compound & symmetry & case & functional & cubic forces at classical thermal displacements percent of harmonic & four phonon percent of heat carrying phonons scattering & tunnelling percent of conductivity \\
\hline
LaCrTeO6 & P-31c, #163 & at T = 300 K & r²SCAN+U & 14 & 5 & 4 \\
AgZnAlF6 & P-31c, #163 & at T = 300 K & r2SCAN meta-GGA & 19 & 16 & 21 \\